compound	symmetry	case	functional	result
AgC<sub>3</sub>O<sub>2</sub>N<sub>4</sub>H<sub>3</sub>	P-1	-	r2SCAN and r2SCAN+rVV10	high-frequency relative permittivity 3.04; ε<sub>ionic</sub> 2.10; index of refraction (n) 1.74; birefringence 0.228; R (below E<sub>g</sub>) 0.073; clamped-ion polarisability 12.8 Å³ per formula unit
ordered Ge<sub>0.125</sub>Si<sub>0.875</sub>O<sub>2</sub>	P3<sub>1</sub>21	neutral germanium vacancy defect, in the germanium-rich limit	r2SCAN	change in net magnetisation 0.0 Bohr magnetons
Cs3RbPb5Po(CO3)4F4	R3m	-	r2SCAN	cell volume per atom 19 Å^3/atom
Ir2ZnSn2	P-3m1	-	r2SCAN	elastic stiffness constant C<sub>11</sub> 222 GPa; elastic stiffness constant C<sub>12</sub> 128 GPa; elastic stiffness constant C<sub>13</sub> 115 GPa; elastic stiffness constant C<sub>33</sub> 278 GPa; elastic stiffness constant C<sub>44</sub> 65.5 GPa; elastic stiffness constant C<sub>14</sub> -8.9 GPa